DFT results

Boltzmann equation in r²SCAN, with Ca's mass set to 87.6 predicts that CaTeO4 in Pbcn (temperature: 300, mass of: Ca, mass: 87.6) has a coherence fraction κC/(κP + κC) at 300 K from r2SCAN BTE calculations with one element's mass modified of 4.83 %, a four-phonon contribution to the total scattering rate of heat-carrying phonons at 300 K with one element's mass modified (BTE, r2SCAN) of 3.9 %, a mean free path above which phonons carry half of the heat at 300 K (Boltzmann transport equation, r²SCAN, altered mass for one element) of 43.4 nm, a r2SCAN phonon thermal conductivity in the a direction at 300 K from Boltzmann transport theory with one element's mass artificially altered of 4.61 W/mK, a κL along b at 300 K (r2SCAN, phonon BTE, modified mass for one element) of 3.43 W/mK and a κL along c at 300 K (r2SCAN BTE, mass of one atomic species changed) of 6.96 W/mK.
Boltzmann equation in r²SCAN, with Al's mass set to 69.7 predicts that MgAl₁₀O₁₆ in #160 (temperature: 300, grain: 20, mass of: Al, mass: 69.7) has a coherence fraction κC/(κP + κC) at 300 K from r2SCAN BTE calculations with one element's mass modified of 5.49 %, a four-phonon contribution to the total scattering rate of heat-carrying phonons at 300 K with one element's mass modified (BTE, r2SCAN) of 2.5 %, a mean free path above which phonons carry half of the heat at 300 K (Boltzmann transport equation, r²SCAN, altered mass for one element) of 134.1 nm, a r2SCAN phonon thermal conductivity in the a direction at 300 K from Boltzmann transport theory with one element's mass artificially altered of 20.41 W/mK, a κL along b at 300 K (r2SCAN, phonon BTE, modified mass for one element) of 20.41 W/mK and a κL along c at 300 K (r2SCAN BTE, mass of one atomic species changed) of 21.41 W/mK.
Boltzmann equation in r²SCAN, with Sn's mass set to 28 gives Ag₂ZnSnTe₄ in #82 (temperature: 300, mass of: Sn, mass: 28.0) a coherence fraction κC/(κP + κC) at 300 K from r2SCAN BTE calculations with one element's mass modified of 5.21 %, a four-phonon contribution to the total scattering rate of heat-carrying phonons at 300 K with one element's mass modified (BTE, r2SCAN) of 25.7 %, a mean free path above which phonons carry half of the heat at 300 K (Boltzmann transport equation, r²SCAN, altered mass for one element) of 92.7 nm, a r2SCAN phonon thermal conductivity in the a direction at 300 K from Boltzmann transport theory with one element's mass artificially altered of 1.53 W/mK, a κL along b at 300 K (r2SCAN, phonon BTE, modified mass for one element) of 1.53 W/mK and a κL along c at 300 K (r2SCAN BTE, mass of one atomic species changed) of 1.64 W/mK.
Boltzmann equation in r²SCAN, with Se's mass set to 127.6 gives Li₂GeSe₃ in #36 (temperature: 300, mass of: Se, mass: 127.6) a coherence fraction κC/(κP + κC) at 300 K from r2SCAN BTE calculations with one element's mass modified of 4.54 %, a four-phonon contribution to the total scattering rate of heat-carrying phonons at 300 K with one element's mass modified (BTE, r2SCAN) of 12.8 %, a mean free path above which phonons carry half of the heat at 300 K (Boltzmann transport equation, r²SCAN, altered mass for one element) of 66.9 nm, a r2SCAN phonon thermal conductivity in the a direction at 300 K from Boltzmann transport theory with one element's mass artificially altered of 2.02 W/mK, a κL along b at 300 K (r2SCAN, phonon BTE, modified mass for one element) of 2.32 W/mK and a κL along c at 300 K (r2SCAN BTE, mass of one atomic species changed) of 2.73 W/mK.
Boltzmann equation in r²SCAN, with Y's mass set to 175 gives scheelite-type YAsO₄ in #88 (temperature: 300, grain: 20, mass of: Y, mass: 175.0) a coherence fraction κC/(κP + κC) at 300 K from r2SCAN BTE calculations with one element's mass modified of 2.38 %, a four-phonon contribution to the total scattering rate of heat-carrying phonons at 300 K with one element's mass modified (BTE, r2SCAN) of 2.7 %, a mean free path above which phonons carry half of the heat at 300 K (Boltzmann transport equation, r²SCAN, altered mass for one element) of 49.2 nm, a r2SCAN phonon thermal conductivity in the a direction at 300 K from Boltzmann transport theory with one element's mass artificially altered of 9.87 W/mK, a κL along b at 300 K (r2SCAN, phonon BTE, modified mass for one element) of 9.87 W/mK and a κL along c at 300 K (r2SCAN BTE, mass of one atomic species changed) of 6.84 W/mK.